DFT results

When Mg2O4Si [Fddd] is calculated with r2SCAN, the high-frequency edge of the phonon DOS is 1049 cm-1, the highest LO phonon frequency at Γ is 1049 cm-1, the average phonon frequency ⟨ω⟩ is 449 cm-1, the Debye temperature from the mean phonon frequency is 862 K, the width of the largest phonon bandgap is 194 cm-1 and the zero-point vibrational energy is 83.6 meV atom⁻¹. Measurements on Mg2O4Si (forsterite, Pnma) find a Debye temperature of 760 K (single crystal, from elastic constants).
When Ca3O12Ti4Y [Pm] is calculated with r2SCAN+U (remark: may be too low, without LO-TO splitting), the high-frequency edge of the phonon DOS is 697 cm-1.
We ran r2SCAN+U on CoO4Zn2 [P4_122] and found that its high-frequency edge of the phonon DOS is 681 cm-1, its average phonon frequency ⟨ω⟩ is 368 cm-1, its Debye temperature from the mean phonon frequency is 705 K, its width of the largest phonon bandgap is 0 cm-1, its zero-point vibrational energy is 68.4 meV atom⁻¹ and its gravimetric heat capacity at constant volume (298 K) is 0.520 kJ/(kg K).
When CaIrO6Pd [P-31c] is calculated with r2SCAN, the high-frequency edge of the phonon DOS is 701 cm-1, the average phonon frequency ⟨ω⟩ is 378 cm-1, the Debye temperature from the mean phonon frequency is 724 K, the width of the largest phonon bandgap is 140 cm-1, the zero-point vibrational energy is 70.2 meV atom⁻¹ and the gravimetric heat capacity at constant volume (298 K) is 0.384 kJ/(kg K).
We ran r2SCAN+rVV10 on ISe2Tl5 [I4/mcm] and found that its high-frequency edge of the phonon DOS is 136 cm-1, its highest LO phonon frequency at Γ is 131 cm-1, its average phonon frequency ⟨ω⟩ is 59 cm-1, its Debye temperature from the mean phonon frequency is 114 K, its width of the largest phonon bandgap is 0 cm-1 and its zero-point vibrational energy is 11.0 meV atom⁻¹.
When Ba4Mn2O7 [Cmce] is calculated with r2SCAN+U, the high-frequency edge of the phonon DOS is 614 cm-1, the highest LO phonon frequency at Γ is 614 cm-1, the average phonon frequency ⟨ω⟩ is 262 cm-1, the Debye temperature from the mean phonon frequency is 503 K, the width of the largest phonon bandgap is 0 cm-1 and the zero-point vibrational energy is 48.7 meV atom⁻¹.
When CN3Ti4 [Pm-3m] is calculated with r2SCAN, the high-frequency edge of the phonon DOS is 692 cm-1, the average phonon frequency ⟨ω⟩ is 409 cm-1, the Debye temperature from the mean phonon frequency is 785 K, the width of the largest phonon bandgap is 119 cm-1, the zero-point vibrational energy is 76.1 meV atom⁻¹ and the gravimetric heat capacity at constant volume (298 K) is 0.585 kJ/(kg K).
When Ba6OP3 [Cmc2_1] is calculated with r2SCAN+rVV10 (remark: may be too low, without LO-TO splitting), the high-frequency edge of the phonon DOS is 324 cm-1.
When CdCo2F6 [P-31m] is calculated with r2SCAN+U, the high-frequency edge of the phonon DOS is 488 cm-1, the highest LO phonon frequency at Γ is 488 cm-1, the average phonon frequency ⟨ω⟩ is 254 cm-1, the Debye temperature from the mean phonon frequency is 487 K, the width of the largest phonon bandgap is 0 cm-1 and the zero-point vibrational energy is 47.2 meV atom⁻¹.
We ran r2SCAN on L21 AlCo2Mn and found that its high-frequency edge of the phonon DOS is 377 cm-1, its average phonon frequency ⟨ω⟩ is 255 cm-1, its Debye temperature from the mean phonon frequency is 488 K, its width of the largest phonon bandgap is 54 cm-1, its zero-point vibrational energy is 47.3 meV atom⁻¹ and its gravimetric heat capacity at constant volume (298 K) is 0.438 kJ/(kg K).